Simulation summary

Formula; Space group; Case; Theory; Volume [Å3/atom]
Y2CoRh; P4/mmm; -; r2SCAN; 19.7
K2Sc2Sb2S; I4/mmm; -; r²SCAN+rVV10; 30.0
GaAlAsSb; Cm; -; PET-MAD-S 1.6 (machine-learned potential); 21.1
ScRhSn; P-62m; -; r2SCAN; 18.6
BiZnF5; C2/c; -; r2SCAN; 16.3
AgCu4NiSn2; Pm; under biaxial strain of -1% in the (010) plane; WC; 14.4
InGa5As6; P31m; -; AM05; 23.6
AuInZrS3; Cmcm; -; r2SCAN; 22.9